| formula | symmetry | functional | optical transmission window width above the lowest-energy plasmon [eV] | photon-energy span of the hyperbolic band [eV] | metric chroma (C*) | perceptual lightness L* | CIE a* | b* (yellowness/blueness) |
|---|---|---|---|---|---|---|---|---|
| CaBi3O6 | #148 | r2SCAN | 0.13 | 1.14 | 2 | 47 | -1 | 1.7 |
| cubic BaFeO3 | Pm-3m | r2SCAN | 0.00 | 0.00 | 11 | 71 | -3 | -10 |
| perovskite CaNiH3 | - | r2SCAN | 0.12 | 0.00 | 17 | 44 | 6 | -16 |
| Ca3Zr4TaN8 | #166 | r2SCAN | 0.00 | 0.00 | 44 | 38 | 37 | -24 |
| Li3F2 | R-3m | r2SCAN+rVV10 | 7.64 | 3.20 | 1 | 84 | 0.00 | 1 |